Calculated properties

Sr₃Zn₂O₄Cl₂ [I4/mmm, no. 139] was studied in r²SCAN, where its effective hole mass parallel to the ab plane equals 0.49 m0.
Within r2SCAN+rVV10, ZrMoN [P4/nmm, no. 129] is found to have a G-modulus of 148 GPa and a Young's modulus E of 374 GPa.
NaLa₂(CO₃)₃F [P6̄m2, no. 187] was studied in r²SCAN, where its one-dimensional rms displacement of Na atoms at 298 K equals 0.121 Å, its one-dimensional rms displacement of La atoms at 298 K equals 0.075 Å, its one-dimensional rms displacement of C atoms at 298 K equals 0.084 Å, its one-dimensional rms displacement of O atoms at 298 K equals 0.107 Å and its one-dimensional rms displacement of F atoms at 298 K equals 0.142 Å.
orthorhombic cesium lead tribromide [Pnma, no. 62] was studied in r2SCAN+rVV10, where its elastic constant C11 equals 25.7 GPa, its elastic constant C12 equals 16.5 GPa, its elastic constant C13 equals 12.4 GPa, its elastic constant C22 equals 30.1 GPa, its elastic constant C23 equals 12.9 GPa and its elastic constant C33 equals 29.5 GPa.
SbInO₃ [Cm, no. 8] was studied in GGA-PBEsol (remark: doubtful: it relaxed to a cell whose proportions differ from the given one's by over 8%), where its 193 nm refractive index equals 1.739, its extinction coefficient at 193 nm equals 1.347 and its static refractive index n(0) averaged over directions equals 2.119.
Within r²SCAN, ScTaPt₄ [C2/m, no. 12] is found to have a plasma energy ħω_p of 4.74 eV, a v_F,rms of 5.10 ×10⁵ m/s, a ρ_0λ product of 12.2 ×10⁻¹⁶ Ω m², a minimum unscreened plasma frequency of 3.28 eV, a ħω_p (max) of 6.31 eV and an electrical resistivity times electron mean free path (ρ·λ) for transport along the best axis of 7.48 ×10⁻¹⁶ Ω m².
SrCa₁₀Mg₂ [Fmmm, no. 69] was studied in r²SCAN, where its volume per atom equals 41.8 Å³/atom.
Cs₂PbNb₆Br₁₈ [R3̄, no. 148] was studied in r2SCAN+rVV10, where its average partial charge on cesium by Bader partitioning equals 0.85 e, its average partial charge on lead by Bader partitioning equals 1.22 e, its average partial charge on niobium by Bader partitioning equals 1.23 e and its average partial charge on bromine by Bader partitioning equals -0.57 e.
Holes in LuAP (LuAlO₃) [I4/mcm, no. 140] was studied in HSE06 + SOC, where its Seebeck coefficient at 900 K and a carrier concentration of 1e+18 cm⁻³ equals 907 uV/K, its Seebeck coefficient at 900 K and a carrier concentration of 1e+19 cm⁻³ equals 709 uV/K, its Seebeck coefficient at 900 K and a carrier concentration of 1e+20 cm⁻³ equals 511 uV/K and its Seebeck coefficient at 900 K and a carrier concentration of 1e+21 cm⁻³ equals 313 uV/K.
Within HSE, Ge vacancy in CuAlGeS4 [I-4] (remark: further charges may be stable) is found to have a transition level ε(2+/1+) measured from the VBM of 0.02 eV, a transition level ε(2+/1+) measured down from the CBM of 2.95 eV, a transition level ε(1+/0) measured from the VBM of 0.14 eV, a transition level ε(1+/0) measured down from the CBM of 2.83 eV, a transition level ε(0/2−) measured from the VBM of 2.24 eV and a transition level ε(0/2−) measured down from the CBM of 0.73 eV.
Within GGA-PBEsol, Pb₄ZnS₅ [I4, no. 79] is found to have a calculated smallest direct gap of 1.058 eV.
cuprokalininite (copper thiochromite) was studied in r²SCAN, where its theoretical density equals 4.13 g/cm3, its energy above the lowest-energy combination of other phases equals -61 meV atom⁻¹, its atomisation energy per atom equals 4.13 eV per atom and its total density of states (TDOS) at E_F equals 0.28 per eV per atom.
K2CoO2 [P21/c] was studied in HSE, where its calculated electronic band gap equals 3.65 eV.
Tl₂MnF₆ [Fm3̄m, no. 225] was studied in r2SCAN + SOC, where its MAE density equals -0.0086 MJ/m³ and its magnetocrystalline anisotropy energy equals -0.0082 meV per magnetic atom.
CrFe₃As₄ [Pm, no. 6] was studied in r²SCAN, where its plasma energy ħω_p equals 2.00 eV, its v_F,rms equals 2.12 ×10⁵ m/s, its ρ_0λ product equals 28.4 ×10⁻¹⁶ Ω m², its minimum unscreened plasma frequency equals 1.60 eV, its ħω_p (max) equals 2.43 eV and its electrical resistivity times electron mean free path (ρ·λ) for transport along the best axis equals 19.6 ×10⁻¹⁶ Ω m².
Within HSE, BaNd2ZnS5 [I4/mcm] is found to have an optical dielectric constant of 6.12, a n of 2.47, an optical anisotropy Δn of 0.045, a R (below E_g) of 0.180 and a clamped-ion polarisability of 32.0 Å³ per formula unit.
LiGe2 [R-3m] (+3% uniaxial strain along [0001]) was studied in rSCAN, where its calculated electronic band gap equals 0.00 eV.
Within r²SCAN, Zr4Pt2N [Fd-3m] is found to have a phonon cutoff frequency of 474 cm-1, an average phonon wavenumber of 189 cm-1, a Θ_D from the first moment of the phonon DOS of 363 K, a maximum phonon gap of 156 cm-1, a vibrational energy at 0 K of 35.2 meV atom⁻¹ and a specific heat at constant volume at 298 K of 0.208 J/g·K.
Within r2SCAN+rVV10, the GaAl₃Te₆(1 1 0) surface [P1, no. 1] is found to have a γ_surf of 0.51 J/m².
LaTiRh [P4/nmm, no. 129] was studied in r²SCAN, where its formation energy equals -0.58 eV per atom.
Within r2SCAN with HSE06 band edges, the strontium vacancy in Sr₂RhSbO₆ [P2₁/c, no. 14] (at the allowed chemical potentials that minimize its formation energy) (remark: further charges may be stable) is found to have a ΔE_f(q = -2) with the Fermi energy at the VBM of 5.34 eV.
TiNb2C2 [R-3m] (double counting: fixed, bands: r2scan, kelvin: 600) was studied in r2SCAN+DMFT at 600 K with a fixed double counting, where its percentage of magnetic-ion-derived states at the poorer edge of the DMFT gap E_g, reported as 0 if E_g is zero or set by a wide band equals 0.00 %.
RbOs2O6 [Fd-3m] was studied in linear response in LDA, where its max. Stoner factor equals 0.60.
Within LDA, neutral antisite aluminum on the yttrium sublattice in YAl [Pm3̄m, no. 221] (cell size N_atoms = 32) is found to have a DOS within ~0.4 eV of E_F of 0.482 states/eV per atom.